First-principles data

Compound & Space group & Functional & Result \\
\hline
K2VSe3 & P-1 & r2SCAN+rVV10 & electron mass (at 25° from [1−1−1]) 3.7 m_e; electron mass (at 14° from [11−1]) 5.6 m_e; electron mass (at 23° from [1−11]) 29 m_e \\
Tl$_{2}$ZrSeS$_{2}$ & P2$_{1}$/m, No. 11 & r2SCAN+rVV10 & electron mass (along b) 0.49 m_e; electron mass (at 10° from [10−1]) 1.4 m_e; electron mass (at 24° from the normal to the bc plane) 21 m_e \\
FeAsO$_{4}$ & Imma, No. 74 & r2SCAN+U & electron mass (along a) 7.3 m_e \\
Na$_{2}$YMoF$_{8}$ & P2/m, No. 10 & r2SCAN+U & electron mass (along c) 5.2 m_e; electron mass (along b) 18 m_e \\